## intermetallic Mo$_6$AgNi (Pm$\bar{3}$)
MACE-MPA-0 (machine-learned potential) results
shear modulus (Hill average): 81.25 GPa
Young's modulus (Hill average): 222.3 GPa
elastic constant C11: 446.2 GPa
elastic constant C12: 199.0 GPa
elastic constant C44: 60.97 GPa
Poisson's ratio (Hill average): 0.368

## Ni$_{10}$GeB$_3$ (Fm$\bar{3}$m)
r²SCAN results
unscreened plasma energy of free electrons: 2.71 eV
lowest plasmon: 12.98 eV
plasmonic quality −ε1/ε2 at 633 nm: 0.09
sunlight absorbed by an opaque piece: 40 %
daylight through a 10 nm film: 24 %
mean interband ε2 from 800 to 2500 nm: 52

## intermetallic La$_3$Ag$_2$Zn$_7$ (R$\bar{3}$m)
r²SCAN results
field gradient Vzz (Ag): -5.27 ×10²¹ V/m²
field gradient's asymmetry (Ag): 0.00

## cesium lanthanum cadmium telluride CsLaCdTe$_3$ (Cmcm)
HSE results
theoretical band gap: 2.4 eV

## C8H8FNO2 (P21/c)
r2SCAN+rVV10 results
energy above hull: 217 meV/atom
cohesive energy: 4.98 eV/atom
density: 1.55 g/cm³

## LaRh (Pnma)
r²SCAN results
interband ε2 (3 eV): 18
interband ε2 (5 eV): 8.1

## crawfordite (Na$_3$SrCO$_7$P)
r²SCAN results
remark: signs depend on the cell's orientation
Pockels coefficient (r22): 1.26 pm/V
Pockels coefficient (r41): -0.45 pm/V
Pockels coefficient (r32): 0.43 pm/V
Pockels coefficient (r61): -0.41 pm/V
Pockels coefficient (r63): -0.30 pm/V
Pockels coefficient (r52): 0.27 pm/V

## C₇H₃CdNO₄ (No. 14)
r2SCAN+rVV10 results
nearest neighbours (C–H): 1.08 Å
nearest neighbours (C–O): 1.24 Å
nearest neighbours (C–N): 1.33 Å
nearest neighbours (C–C): 1.38 Å
nearest neighbours (Cd–O): 2.24 Å

## TaEu$_3$As$_3$O (Pnma)
HSE results
theoretical least direct gap: 0.62 eV

## intermetallic Y$_2$MgRu$_2$ (C2/c)
r²SCAN results
formation energy: -0.2 eV/atom

## intermetallic Zr$_6$CuBi$_2$ (P$\bar{6}$2m), pair: Bi Cu
PET-MAD, in a cluster expansion on structures that the potential relaxed and DFT didn't results
share of antisites at 1000 K by a learned potential's cluster expansion: 0.0 %
ordering energy by a learned potential's cluster expansion: 103 meV per atom

## Ca2CuZn7 (P-4m2)
r²SCAN results
volume: 18 Å³/atom

## sodium silver aluminum bromide NaAg$_2$AlBr$_6$ (Fm$\bar{3}$m)
PET-MAD-S 1.6 (machine-learned potential) results
formation energy: -0.8 eV/atom

## intermetallic Pt$_5$Cu (P4/mmm)
EV93 results
density of states within about 0.2 eV of the Fermi level: 1.556 states/eV per atom

## magnesium indium vanadium oxide MgIn$_2$VO$_6$ (R3), neutral Mg on the In site (site 2 of 2), 40-atom supercell
PBEsol+DMFT results
largest lasting moment of a d shell in the paramagnet: 0.996 μB
largest instantaneous moment of a d shell: 1.556 μB

## Ce5Cu19P12 (P31m)
r²SCAN results
band centre from the Fermi level (filled shells, P 3p): -4.12 eV